Computed values

[r2SCAN meta-GGA] MgHg6Te7 [R3m], -0.8% uniaxial deformation along [0001]: lattice parameter along the a axis = 4.655 Å, lattice parameter c = 78.65 Å, calculated density = 7.160 g/cc, average nearest-neighbor distance = 2.832 Å, shortest Te–neighbor distance in the first coordination shell = 2.798 Å, distance from tellurium to the furthest atom in its first coordination sphere = 2.856 Å
[r²SCAN+rVV10 with HSE06 band edges] C9H10N4S2 [P-1], Si on N's site, site 2i at 0.28 0.49 0.97, in equilibrium with the phases into which the crystal would decompose: defect formation energy at mid-gap = 5.75 eV
[r2SCAN meta-GGA] ZrCuSiAs-type LaZnAsO [P4/nmm], at 300 K: single-grain lattice thermal conductivity κ_l (a axis, 100 nm grain) = 5.6 W/mK, grain-interior phonon thermal conductivity parallel to b at 100 nm grain size = 5.6 W/mK, lattice thermal conductivity κ_L of an individual 100 nm crystallite along the c axis = 1.6 W/mK
[r2SCAN meta-GGA] Cr2CAs [P6_3/mmc]: ε″ (interband, 3 eV) = 17, ε″ (interband, 5 eV) = 11
[r²SCAN+rVV10] PuHBr2 [R3m]: electron band mass = 39.00 m₀
[r2SCAN meta-GGA] Sr4ZnIn3 [P4/mmm], (100) facet, ZnIn3-terminated, with 4 Sr beneath: workfunction = 3.99 eV
[DD-r²SCANH] cuprite (Cu2O), +2.25% [110]/[001] shear strain: calculated E_g (direct) = 1.774 eV; vs observed: unstrained Cu2O (cuprite, Pn-3m): band gap 2.1 eV
[r2SCAN meta-GGA] NiAs-type IrSb: 11 component of the elastic stiffness tensor in Voigt notation = 248 GPa, 12 component of the elastic stiffness tensor in Voigt notation = 156 GPa, 13 component of the elastic stiffness tensor in Voigt notation = 113 GPa, 33 component of the elastic stiffness tensor in Voigt notation = 352 GPa, 44 component of the elastic stiffness tensor in Voigt notation = 76.0 GPa